{"formula": "Ra2Cu2AmNbO8", "sg": "P4/mmm", "xc": "r2SCAN meta-GGA", "hull distance [meV atom⁻¹]": 15, "cohesive energy of the solid [eV per atom]": 5.48, "total DOS at the Fermi energy [per eV per atom]": 0.18, "γ_band [mJ/(mol K²)]": 6.0, "crystal density [g/cc]": 8.92, "formation energy with SOC [eV per atom]": -2.479}
{"formula": "Rb2Hg2Bi", "sg": "Immm", "xc": "r2SCAN+rVV10", "hull distance [meV atom⁻¹]": 3, "cohesive energy of the solid [eV per atom]": 1.51, "total DOS at the Fermi energy [per eV per atom]": 0.30, "γ_band [mJ/(mol K²)]": 3.50, "crystal density [g/cc]": 7.15, "formation energy with SOC [eV per atom]": -0.383}